Calculated properties

DFT-LDA run on Fe2CoNi (Pmmm, orthorhombic) finished: magnetic moment = 6.4 μB/formula unit
r2SCAN+U run on SrCa2CoF8 (P2/m) finished: net moment per formula unit = 0.00 μB
r2SCAN meta-GGA run on Be15NiO16 (P1, triclinic) (remark: the magnetic order is undecided) finished: net moment = 2.00 μB/formula unit
r2SCAN meta-GGA run on Mg31Zn8GeO40 (P4/m, tetragonal) finished: total spin moment per formula unit = 0.00 μB
GGA-PBE run on MgZr3Cu4 (Im-3m, cubic) finished: net moment = 0.00 μB per formula unit
r2SCAN meta-GGA run on Cs6K6Ge8Ta6Si4O45 (P3, trigonal) finished: net moment per formula unit = 0.00 μB
r2SCAN meta-GGA run on LaYOs4P4 (P4/mmm, tetragonal) finished: magnetic moment per formula unit = 0.00 μB
GGA-PBEsol run on MnGeN2 (P-4m2) finished: total spin moment = 0.00 μB/formula unit